Task: estimate the r2SCAN result for MgCuAgTiS4 (I-4).
Answer: unit cell volume 336.4 Å³, number of atoms in the cell 16 and volume per atom 21.02 Å³

Task: estimate the PBEsol result for Rh5Si3 (Pbam).
Answer: unit cell volume 207.9 Å³, number of formula units Z 2 and volume per atom 12.99 Å³

Task: estimate the PBE result for HfAu3 (No. 59).
Answer: unit cell volume 147.0 Å³ and number of atoms in the cell 8

Task: estimate the PET-OMat-S (machine-learned potential) result for Sc2LiAgSe4 (No. 46).
Answer: unit cell volume (Z = 4) 693.0 Å³ and volume per atom 21.66 Å³

Task: estimate the CAM-B3LYP result for BeAg2SnSe4 (No. 82).
Answer: unit cell volume 399.2 Å³, number of atoms in the cell 16 and volume per atom 24.95 Å³

Task: estimate the PBEsol result for cotunnite-type barium hydride.
Answer: unit cell volume 210.0 Å³, number of atoms in the cell 12 and volume per atom 17.50 Å³

Task: estimate the PET-OMat-S (machine-learned potential) result for ZrTa2N3 (No. 164).
Answer: unit cell volume (Z = 1) 67.32 Å³

Task: estimate the HSE06 result for CoPd5 (No. 189).
Answer: unit cell volume (Z = 1) 87.88 Å³ and volume per atom 14.65 Å³

Task: estimate the PBEsol result for Pb3SnS2Se2 (No. 123).
Answer: unit cell volume (Z = 1) 212.4 Å³

Task: estimate the r2SCAN result for LaLuOs4B4 (F222).
Answer: unit cell volume (Z = 4) 593.6 Å³

Task: estimate the PET-OMat-S (machine-learned potential) result for La3Co2Ni4 (No. 12).
Answer: unit cell volume (18 atoms) 342.2 Å³ and volume per atom 19.01 Å³

Task: estimate the PBEsol result for SrBi3Fe3TiO12 (No. 146) (remark: doubtful).
Answer: unit cell volume (hexagonal axes) 706.0 Å³ and number of formula units Z 3

Task: estimate the r2SCAN result for Mg3Zr (P4/mmm).
Answer: unit cell volume (Z = 1) 88.32 Å³

Task: estimate the PBE result for Hf4ZrFeAs9 (No. 85).
Answer: unit cell volume 558.3 Å³ and number of formula units Z 2

Q: What does r2SCAN give for HgBe4Te5 (I-4)?
A: The unit cell volume is 495.7 Å³, the number of atoms in the cell is 20 and the volume per atom is 24.79 Å³.

Task: estimate the Stillinger-Weber (force field) result for ordered Hg0.8Zn0.2S0.4Te0.6 (No. 160).
Answer: unit cell volume (hexagonal axes) 866.7 Å³, number of atoms in the cell 30 and volume per atom 28.89 Å³